Calculated properties

Formula, Symmetry, Functional, Result
SrSbO2I, "Cmcm, no. 63", HSE, unit cell volume (20 atoms) 447.0 Å³; volume per atom 22.35 Å³
Na5BiMo4O16 (sodium bismuth molybdenum oxide), "I41/a, no. 88", r²SCAN, unit cell volume 1505 Å³; number of formula units Z 4; volume per atom 14.47 Å³
Eu3VB7 (europium vanadium boride), "Cmcm, no. 63", PBE+U, unit cell volume (Z = 4) 565.0 Å³
Nd4ZnS3 (neodymium zinc sulfide), "I4/mmm, no. 139", r²SCAN, unit cell volume 395.7 Å³; number of formula units Z 2
Mn-Fe-Co compound Mn4FeCo3, "Immm, no. 71", r²SCAN, unit cell volume (Z = 2) 193.4 Å³
Cs3Ga3Sb2AsH3, "R3, no. 146", WC, unit cell volume (hexagonal axes) 946.4 Å³; number of formula units Z 3
InGa3Al2P6, P3m1, GFN1-xTB (tight binding), unit cell volume 271.3 Å³; number of formula units Z 1; volume per atom 22.61 Å³
Co2NiPt7Pd2, I4mm, r²SCAN, unit cell volume (Z = 2) 342.2 Å³